BaRh6Ge4 in P-6m2, No. 187 / r²SCAN / N_5d(EF) of Ba in states/(eV·Ba atom): 0.24 / N_4d(EF) of Rh in states/(eV·Rh atom): 0.47 / N_4s(EF) of Ge in states/(eV·Ge atom): 0.051 / N_4p(EF) of Ge in states/(eV·Ge atom): 0.14
BaAuGe in P2_13, No. 198 / r²SCAN / N_5d(EF) of Ba in states/(eV·Ba atom): 0.30 / N_5d(EF) of Au in states/(eV·Au atom): 0.083 / N_4s(EF) of Ge in states/(eV·Ge atom): 0.014 / N_4p(EF) of Ge in states/(eV·Ge atom): 0.39
La2Cu3Zn5 in Ibam, No. 72 / r²SCAN / N_5d(EF) of La in states/(eV·La atom): 1.10 / N_4f(EF) of La in states/(eV·La atom): 0.12 / N_3d(EF) of Cu in states/(eV·Cu atom): 0.080 / N_3d(EF) of Zn in states/(eV·Zn atom): 0.010
Y2Mg3Zn2 in C2/m, No. 12 / r²SCAN / N_4d(EF) of Y in states/(eV·Y atom): 1.47 / N_3d(EF) of Zn in states/(eV·Zn atom): 0.012
CeRhIrGe2 in P4/nmm, No. 129 / r²SCAN / N_5d(EF) of Ce in states/(eV·Ce atom): 0.52 / N_4f(EF) of Ce in states/(eV·Ce atom): 1.33 / N_4d(EF) of Rh in states/(eV·Rh atom): 0.34 / N_5d(EF) of Ir in states/(eV·Ir atom): 0.36 / N_4s(EF) of Ge in states/(eV·Ge atom): 0.026 / N_4p(EF) of Ge in states/(eV·Ge atom): 0.28
SbAs3 in R3m / r2SCAN+rVV10 / N_5s(EF) of Sb in states/(eV·Sb atom): 0.019 / N_5p(EF) of Sb in states/(eV·Sb atom): 0.057 / N_4s(EF) of As in states/(eV·As atom): 0.018 / N_4p(EF) of As in states/(eV·As atom): 0.074
CaBi3 in P-1 / r2SCAN+rVV10 / N_3d(EF) of Ca in states/(eV·Ca atom): 0.14 / N_6s(EF) of Bi in states/(eV·Bi atom): 0.021 / N_6p(EF) of Bi in states/(eV·Bi atom): 0.30
Zr10Ga6N in P-31m, No. 162 / r²SCAN / N_4d(EF) of Zr in states/(eV·Zr atom): 1.23 / N_4s(EF) of Ga in states/(eV·Ga atom): 0.014 / N_4p(EF) of Ga in states/(eV·Ga atom): 0.30 / N_2p(EF) of N in states/(eV·N atom): 0.15